First-principles data

## LaTlBr (P-3m1, trigonal)
r²SCAN+rVV10 results
mean electron effective mass: 0.73 m_e

## Mg3PBr3 (Pm, monoclinic)
PBEsol+D3(BJ) results
mean electron effective mass: 0.27 m_e

## RaSeF (C2/m, monoclinic)
r²SCAN+rVV10 results
mean electron effective mass: 1.30 m_e

## Ca4AsTe2Cl (P2/m, monoclinic)
r²SCAN+rVV10 results
mean electron effective mass: 0.41 m_e